First-principles data

With r2SCAN meta-GGA, we obtain for ThY5O9 [C2/m] a unit cell volume of 853.2 Å³ and a number of formula units Z of 4.

With r2SCAN meta-GGA, we obtain for Zr4ScN5 [C2/m] a unit cell volume (20 atoms) of 238.2 Å³ and a volume per atom of 11.91 Å³.

With vdW-DF-cx, we obtain for Ni2Au3Ba [P6/mmm] a volume of the conventional unit cell (Z = 1) of 113.9 Å³.

With DFT (PBE), we obtain for PbAl2TiO6 [I-42m] a unit-cell volume of 208.9 Å³ and a number of atoms in the cell of 20.

Calculations on InCdMg6 [P-6m2] with PET-OMat-S (machine-learned potential) yield a volume of the conventional unit cell of 178.0 Å³, a number of formula units Z of 1 and a volume per atom of 22.25 Å³.

With DFT-LDA, we obtain for TiSc2Mg [P4/mmm] a unit cell volume (Z = 1) of 81.62 Å³.

Calculations on Sr3LaFe4C4 [I4mm] with HSE06 hybrid DFT yield a unit-cell volume of 427.3 Å³ and a number of atoms in the cell of 24.

With PET-MAD-S 1.6 (machine-learned potential), we obtain for Sn2Si3CGe4 [Cm] a unit cell volume of 422.4 Å³ and a number of atoms in the cell of 20.